DFT (r2SCAN) run on NaSiGe5 (Cmc21, orthorhombic) finished: unit-cell volume = 600.3 Å³, number of formula units Z = 4
MACE-MPA-0+D3(BJ) (machine-learned potential) run on CsPbInCl6 (P312, trigonal) finished: unit-cell volume (Z = 1) = 332.5 Å³
DFT (PBE) run on PdHgCd2 (I4/mmm, tetragonal) finished: unit-cell volume = 156.6 Å³, number of atoms in the cell = 8, volume per atom = 19.58 Å³
DFT (PBEsol) run on Pd3PtTe4 (C2/m, monoclinic) finished: unit-cell volume = 337.8 Å³, number of formula units Z = 2
CAM-B3LYP run on LiNbO3-type ZnTiO3 finished: unit-cell volume (hexagonal axes, 30 atoms) = 308.5 Å³
DFT (r2SCAN) run on EuSe2 (Immm) finished: unit-cell volume (Z = 4) = 330.1 Å³
DFT (PBEsol) run on SrCu2P4 (I4/mmm, tetragonal) finished: unit-cell volume (Z = 2) = 252.8 Å³
DFT (PBEsol) run on LaTi2BiO6 (R32, rhombohedral) finished: unit-cell volume (hexagonal axes) = 359.8 Å³, number of atoms in the cell = 30
DFT (r2SCAN) run on PbBi2Ta2O9 (I4/mmm, tetragonal) finished: unit-cell volume = 378.8 Å³, number of formula units Z = 2
DFT (PBE) run on TbFe6Ge4 (P-6m2, hexagonal) finished: unit-cell volume (Z = 1) = 157.5 Å³, volume per atom = 14.32 Å³
MS-B86bl run on Ga3SiCPN2 (Pm, monoclinic) finished: unit-cell volume = 104.6 Å³, number of atoms in the cell = 8
DFT (PBEsol) run on InAl2P3 (I-4m2, tetragonal) finished: unit-cell volume = 263.6 Å³, number of formula units Z = 2, volume per atom = 21.97 Å³